GGA-PBEsol run on SnHfSiGeO7 (space group P1, no. 1), -3.6% uniaxial strain along [001], other dimensions held finished: computed smallest direct gap = 3.015 eV
r²SCAN+U run on EuIr2Ge2 (space group I4/mmm, no. 139) finished: site-averaged Eu spin moment (incl. induced contributions) = 7.06 Bohr magnetons
r²SCAN run on NiPd2Cu (space group P4/mmm, no. 123) finished: volume = 13.1 Å^3/atom
r²SCAN with spin–orbit coupling run on Ac2GeBr2 (space group R-3m, no. 166) finished: spin-splitting energy ΔE (VB) = 0.00 meV, linear-in-k valence-band spin-splitting parameter = 0.00 eV Å, conduction-band spin splitting = 0.00 meV, spin-splitting coefficient α for conduction electrons = 0.00 eV Å
r²SCAN+U run on Ni3Cr2O8 (space group C2221, no. 20), at 600 K finished: median mean free path of heat-carrying phonons = 26 nm, κ-weighted median phonon speed = 3.5 km s⁻¹, median heat-carrier lifetime = 7.5 ps
HSE03 run on InCl3, Ti-for-In substitution in a sheet, 1 in 8 finished: computed E_gap (HOMO-LUMO) = 2.475 eV, net magnetic moment of the simulation cell (spin only) = 1 Bohr magnetons, maximum spin magnetic moment on a single atom = 0.885 Bohr magnetons
r²SCAN+rVV10 run on non-crystalline Nb2O5-TiO2-Ta2O5 (25.9 mol% Nb2O5 and 22.2 mol% Ta2O5, balance TiO2) (remark: a learned potential made the glass) finished: mean Born charge of Nb = 6.34 e, mean Born charge of O = -2.58 e, mean Born charge of Ta = 6.52 e, mean Born charge of Ti = 5.30 e
r²SCAN+U run on hexagonal Rb2MnF6, at 300 K finished: median mean free path of heat-carrying phonons = 5.6 nm, κ-weighted median phonon speed = 1.7 km s⁻¹, median heat-carrier lifetime = 3.1 ps
r²SCAN+rVV10 run on AuBi2As (space group R3m, no. 160) finished: volume = 25.8 Å^3/atom
r²SCAN run on Hf2Ru3Sb2 (space group R3m, no. 160) finished: percent change in lattice parameter a per 1% change in volume = 0.32, Δc/c (%) per 1% ΔV/V = 0.36
r²SCAN run on CuAu-type In0.5Ga0.5P(001), terminated by a half-occupied layer of Ga, with P beneath finished: half the trace of the surface stress tensor (tensile positive) = -0.4 N/m
r²SCAN run on Zr3Al(110) (space group Pm-3m, no. 221), terminated by a half-occupied layer of ZrAl, with 2 Zr beneath finished: work function = 3.86 eV
r²SCAN run on GaNbO3 (space group Pca21, no. 29) finished: computed direct band gap = 0.20 eV
r²SCAN with spin–orbit coupling run on Al2GeO (space group I-42d, no. 122), positive charge carriers (holes) (remark: The undoped crystal's own electrons and holes change the coefficient by 10 μV/K or more up to 10²⁰ per cm³ at 300 K, up to 10²¹ at 600 K and up to 10²¹ at 900 K, and the second set's often at heavier doping and lower temperature too. Those values hang on the overlap, and on giving electrons and holes the same relaxation time. r2SCAN can close a real gap. HSE06 gives these bands no gap) finished: maximum power factor per unit relaxation time (PF/τ) at 300 K = 3.1 ×10¹⁰ W/(m K² s), maximum power factor per unit relaxation time (PF/τ) at 600 K = 12 ×10¹⁰ W/(m K² s), maximum power factor per unit relaxation time (PF/τ) at 900 K = 22 ×10¹⁰ W/(m K² s)
r²SCAN+rVV10 run on KTl3In2Cl6 (space group C2/m) finished: density of states effective mass for electrons = 0.79 m_e, conduction band effective density of states Nc at 300 K = 1.8e+19 cm⁻³, splitting between the lowest and second-lowest conduction bands = 0.86 eV, hole effective mass = 0.75 m_e, density of states effective mass of holes = 1.6 m_e, NV (300 K) = 5.1e+19 cm⁻³
r²SCAN+rVV10 run on La2SiAs (space group Cmcm, no. 63) finished: absorption cross section per particle volume (C_abs/V) for a small sphere immersed in water, 400 to 700 nm = 12 μm²/μm³, absorption cross section per particle volume (C_abs/V) for a small sphere immersed in water, 700 to 1350 nm = 6.6 μm²/μm³
r²SCAN run on TaNiCu (space group P-6m2, no. 187) finished: average QTAIM atomic volume of Ta = 13.9 Å3, average QTAIM atomic volume of Ni = 13.0 Å3, average QTAIM atomic volume of Cu = 12.5 Å3
HSE run on LuWB4 (space group Cmmm, no. 65) finished: volume = 10.2 Å^3/atom
r²SCAN with HSE06 band edges run on ZnGaAsS (space group R3m, no. 160), Zn vacancy defect (remark: further charges may be stable) finished: (2-/-) level relative to the valence band maximum = 0.68 eV, (2-/-) level's depth below the conduction band minimum = 1.24 eV
r²SCAN+rVV10 run on CsMg3ZnPAs2 (space group Pmm2, no. 25), -1.5% biaxial strain in the (010) plane finished: hole effective mass (harmonic mean over directions) = 0.434 m_e, median ħω of optical transitions = 4.424 eV
GGA-PBEsol run on BaAg2Al, thin film exposing the (11-20) face, about 11 Å thick (on the ordered crystal's own axes), with Cu for the outermost Ag finished: average DOS within approximately ±0.2 eV of the Fermi level = 0.739 states/eV per atom
r²SCAN run on MnZnSn4 (space group I4/mcm) finished: magnitude of e²qQ/h at the Zn site = 10.7 MHz, position of the highest-frequency peak in the zinc NQR spectrum = 3.21 MHz, zz component of the Sn electric-field-gradient tensor in its principal axis system = 7.97 ×10²¹ V/m², quadrupole asymmetry parameter for tin = 0.83
PBEsol+DMFT run on TiVO4(110) (space group C2221, no. 20), 4.6 Å film finished: maximum long-time d-shell magnetic moment in the paramagnetic phase = 0.899 Bohr magnetons, instantaneous d-shell moment (maximum over sites) = 1.578 Bohr magnetons
r²SCAN run on La6Co13Bi (space group I4/mcm, no. 140) finished: density = 7.84 g/cm^3
HSE run on Ra2CrPaO6 (space group Fm-3m, no. 225) finished: computed direct band gap = 4.66 eV, computed band gap in the presence of spin-orbit coupling = 4.54 eV
PET-OMAD-S (machine-learned potential) run on ReB2-type RuB2, +2% uniaxial strain along [0001], other dimensions held (remark: without LO-TO splitting) finished: highest-frequency Γ mode without LO–TO splitting = 705 cm-1
PET-OMAD-S (machine-learned potential) run on Cs2PbCl3I (space group I4mm, no. 107) finished: frequency of the highest optical mode at Γ in the computed cell = 173.4 cm-1
r²SCAN run on CsCl-type LuCd finished: G-modulus = 33.9 GPa, modulus of elasticity = 87.3 GPa, Poisson's coefficient ν = 0.29, density = 9.87 g/cm^3, inverse volume compressibility = 68.6 GPa, universal anisotropy index A^U = 2.0
r²SCAN run on Zr2TiIr3 (space group Immm, no. 71) finished: average QTAIM atomic volume of Zr = 12.9 Å3, average QTAIM atomic volume of Ti = 8.7 Å3, average QTAIM atomic volume of Ir = 22.8 Å3
r²SCAN+rVV10 run on Ba3Sr3Sb2As4 (space group P-62m, no. 189) finished: computed lowest direct energy gap with spin–orbit effects = 0.75 eV
r²SCAN run on SrSc2S4 (space group Cmcm) finished: closest Sc–S contact distance = 2.51 Å, closest Sr–S contact distance = 2.90 Å
rev-vdW-DF2 run on HfTiSnS6 (space group R-3, no. 148), R-3 order with 100% unlike pairs (remark: doubtful: the gap is so narrow that the bands may be inverted) finished: hole effective mass (harmonic mean over directions) = 0.671 m_e